DFT results

We ran AM05 on rhombohedral InGaPAs (R3m) and found that its volume of the unit cell (hexagonal axes) is 590.3 Å³ and its number of atoms in the cell is 24. We ran PET-OMAD-S (machine-learned potential) on orthorhombic Sn2SeTe (Pmmn) and found that its unit-cell volume is 229.4 Å³ and its number of formula units Z is 2.